CrV₈Hf₃ (space group #115), double counting: fixed, bands: r2scan, kelvin: 600 by r²SCAN+DMFT at 600 K with a fixed double counting => magnetic-ion share of the DMFT DOS at the gap edge where that share is smaller (0 if gapless or if a wide band sets the gap) 0.00 %
La₃Si₂O (space group #15) by r²SCAN => wavelength of the dip in R(λ) 680 nm, reflectance at the dip 40 %
GdKRb₂Cl₆ (space group #225) by r²SCAN+rVV10 => hull distance 72 meV per atom, cohesive energy Ec 3.91 eV per atom, D_calc 2.83 g cm⁻³
Cu₂MgCa₅ (space group #71) by r²SCAN => Vzz(Mg) -0.26 ×10²¹ V/m², asymmetry parameter η of the Mg EFG tensor 0.76, unsigned quadrupole coupling constant (QCC) of Mg 1.26 MHz, highest pure quadrupole resonance frequency of magnesium 0.348 MHz, Vzz(Cu) -1.06 ×10²¹ V/m², asymmetry parameter η of the Cu EFG tensor 0.52
CaLiRb₂I₅ (space group #36) by r²SCAN+rVV10 => hull distance 4 meV per atom, cohesive energy Ec 3.11 eV per atom, D_calc 3.94 g cm⁻³, energy of formation including the spin-orbit interaction -1.680 eV per atom
IrNi₂CoSc₄ (space group #166) by r²SCAN => compression modulus 121 GPa
Zn₄CdMgO₆ (space group #143) by r²SCAN => directional harmonic mean hole mass ⟨1/mh*⟩⁻¹ 0.656 mₑ
SrZnSbF (space group P4/nmm) by r²SCAN+rVV10 => shear elastic modulus 20 GPa, Young's modulus 53 GPa
B2 strontium sulfide, (1 1 1)-oriented surface, terminated by a half layer of S over Sr, from the bulk band edges by HSE06 => CBM depth below vacuum 2.08 eV
CrMoTaC (space group #129) by r²SCAN => average volume per atom 13.1 A^3/atom
Pb₇SBr₁₂ (space group #148) by r²SCAN+rVV10 => occupied Br 4p band center relative to the valence band maximum -1.92 eV
WNb₃ (space group #223), +2.25% shear deformation between [001] and [110] by r²SCAN => frequency of the lowest Γ-point optical mode (negative values denote imaginary frequencies) 95.09 cm⁻¹
CrMnLaSr₃O₈ (space group #38) by r²SCAN+U => net magnetization 0.00 μ_B/atom
AlInCa₂ (space group #123) by r²SCAN => Ca 3d contribution to N(EF) in states per eV per Ca atom 0.34, In 5s contribution to N(EF) in states per eV per In atom 0.041, In 5p contribution to N(EF) in states per eV per In atom 0.43, Al 3p contribution to N(EF) in states per eV per Al atom 0.58
SrCa3Zn8 (space group P3m1) by r²SCAN => average volume per atom 20.1 A^3/atom
AgCu₃Sr₄ (space group #25) by r²SCAN (remark: metallic, and in good metals electrons carry most of the heat) => Pugh's ratio B/G 1.90, speed of longitudinal sound waves 3.28 km s⁻¹, transverse speed of sound 1.83 km s⁻¹, vm 2.03 km s⁻¹, Debye temp. 197 K, glass limit of κ_lat 0.41 W/(m·K)